Simulation summary

tetragonal Ag₂RhCu [P4mm] by r2SCAN → Drude plasma frequency for light polarized along c 5.297 eV, ρ × λ (directional average) 8.554 10⁻¹⁶ Ω m², resistivity–mean free path product in the basal plane 7.254 10⁻¹⁶ Ω m², ρλ along the c-axis 13.33 10⁻¹⁶ Ω m²